First-principles data

Task: estimate the DFT-r2SCAN result for CuNbO₃ (R-3, No. 148).
Answer: crystallographic density D_x 5.973 g/cc, nearest-neighbor distance averaged over all atoms 1.949 Å, a-axis length 5.258 Å and unit-cell parameter c 14.24 Å

Task: estimate the r²SCAN+rVV10 result for a-Te-Ge-Se (36 at.% Ge and 22 at.% Se, balance Te) (remark: a learned potential made the glass).
Answer: mass density ρ_m 5.08 g/cc

Q: What does DFT-r2SCAN give for Y₂IrAlH₁₂ (I-42d, No. 122)?
A: The crystallographic density D_x is 4.31 g/cc and the E_coh is 3.38 eV per atom.

Task: estimate the r²SCAN+rVV10 result for a-SbTe₄ (remark: a learned potential made the glass).
Answer: dens. 5.850 g/cc, Young's modulus (Y) 19.750 GPa, average coordination number 2.508 and E_form 0.059 eV per atom

Q: What does r²SCAN+D3(BJ) give for Ge₃S₄Se₂ (P3m1, No. 156)?
A: The crystallographic density D_x is 4.481 g/cc, the nearest-neighbor distance averaged over all atoms is 2.445 Å, the a-axis length is 3.471 Å, the unit-cell parameter c is 17.90 Å and the Ge-site bond length averaged over the 6 nearest neighbours is 2.454 Å.

Task: estimate the r²SCAN+U+rVV10 result for CaO₃ (Aea2, No. 41).
Answer: crystallographic density D_x 3.08 g/cc and energy above the convex hull of competing phases 53 meV atom⁻¹

Q: What does DFT-r2SCAN give for Ba₂Zn₃As₂O₂ (I4/mmm, No. 139)?
A: The crystallographic density D_x is 6.27 g/cc, the energy above the convex hull of competing phases is 6 meV atom⁻¹ and the E_coh is 3.68 eV per atom.

Task: estimate the r²SCAN+rVV10 result for La₂SbTe₃ (P4/nmm, No. 129).
Answer: crystallographic density D_x 6.88 g/cc

Q: What does r²SCAN+rVV10 give for amorphous Sb22As13P10Se55 (remark: a learned potential made the glass)?
A: The dens. is 4.679 g/cc, the Young's modulus (Y) is 18.418 GPa, the average coordination number is 2.493, the average bond length d_avg is 2.514 Å and the E_form is -0.094 eV per atom.

Q: What does DFT-r2SCAN give for SrAu3 (R-3m)?
A: The crystallographic density D_x is 11.67 g/cc, the nearest-neighbor distance averaged over all atoms is 2.887 Å, the a-axis length is 4.693 Å, the unit-cell parameter c is 15.19 Å and the Au-site bond length averaged over the 6 nearest neighbours is 2.861 Å.

Task: estimate the DFT-r2SCAN result for Co₄Ni₂Rh₃ (C2/m, No. 12).
Answer: crystallographic density D_x 10.2 g/cc

Task: estimate the DFT-r2SCAN result for YAu₃P₂ (C2/m, No. 12).
Answer: crystallographic density D_x 9.85 g/cc, energy above the convex hull of competing phases 59 meV atom⁻¹, E_coh 4.14 eV per atom and DOS at E_F 0.14 per eV per atom

Task: estimate the r²SCAN+rVV10 result for amorphous indium zinc aluminum oxide (Zn/(In+Zn+Al) = 0.31, Al/(In+Zn+Al) = 0.14) (remark: a learned potential made the glass).
Answer: dens. 6.105 g/cc, Young's modulus (Y) 107.125 GPa, mean coordination of the cations 5.047, average bond length d_avg 2.070 Å and E_form -1.920 eV per atom

Task: estimate the DFT-r2SCAN result for Mo₃Zn₃N (Fd-3m, No. 227).
Answer: crystallographic density D_x 9.28 g/cc, energy above the convex hull of competing phases -26 meV atom⁻¹, E_coh 3.95 eV per atom and DOS at E_F 0.54 per eV per atom

Q: What does r²SCAN+rVV10 give for stannite-type Cu₂CdSnSe₄?
A: The crystallographic density D_x is 5.78 g/cc, the energy above the convex hull of competing phases is 9 meV atom⁻¹, the E_coh is 3.40 eV per atom and the DOS at E_F is 0.00 per eV per atom.
When it is measured, the density is 5.75 g/cm³ (tetragonal, experimental density).

Q: What does DFT-PBEsol give for Ta2Fe (I4/mcm)?
A: The crystallographic density D_x is 15.21 g/cc, the energy above the convex hull of competing phases is -5 meV atom⁻¹ and the DOS at E_F is 0.96 per eV per atom.

Task: estimate the r²SCAN+rVV10 result for CdBe₄Te₅ (I-4, No. 82).
Answer: crystallographic density D_x 5.32 g/cc, energy above the convex hull of competing phases 23 meV atom⁻¹ and E_coh 3.38 eV per atom

Task: estimate the r²SCAN+rVV10 result for amorphous As19Ge6Se75 (remark: a learned potential made the glass).
Answer: dens. 4.327 g/cc, Young's modulus (Y) 14.268 GPa, average coordination number 2.313, average bond length d_avg 2.397 Å and E_form -0.026 eV per atom

Task: estimate the a learned potential result for a-SiMgON (25.5 at.% Si, 14.9 at.% Mg, 47.1 at.% O and 12.5 at.% N).
Answer: dens. 2.669 g/cc, atomic density 80.103 atoms/nm³ and average cation CN 4.282

Q: What does DFT-r2SCAN give for Er₃Zr₃RuPd₂ (P-62m, No. 189)?
A: The crystallographic density D_x is 9.09 g/cc and the DOS at E_F is 1.15 per eV per atom.

Task: estimate the DFT-r2SCAN result for Ba₇Bi₃O₂ (I4/mmm, No. 139).
Answer: crystallographic density D_x 6.30 g/cc, energy above the convex hull of competing phases 28 meV atom⁻¹, E_coh 3.93 eV per atom and DOS at E_F 0.38 per eV per atom

Q: What does DFT-PBEsol give for Ca₇Pt₂₄GeO₄₈ (Cmmm, No. 65)?
A: The crystallographic density D_x is 10.25 g/cc, the energy above the convex hull of competing phases is 30 meV atom⁻¹ and the DOS at E_F is 0.22 per eV per atom.

Q: What does DFT-r2SCAN give for YC (I41/amd)?
A: The crystallographic density D_x is 4.22 g/cc, the E_coh is 6.24 eV per atom and the DOS at E_F is 0.262 per eV per atom.

Q: What does r²SCAN+rVV10 give for amorphous tin hafnium indium oxide (Hf/(Sn+Hf+In) = 0.18, In/(Sn+Hf+In) = 0.16) (remark: a learned potential made the glass)?
A: The mass density ρ_m is 7.19 g/cc.